Formula & Symmetry & Method & Remark & Spin polarisation of a current along its best direction [%] & Largest altermagnetic splitting [eV] & Mean altermagnetic splitting [eV] \\
\hline
BiFe2SbO6 & R3 & r2SCAN+U & not an altermagnet & 0.00 & 0.00 & 0.000 \\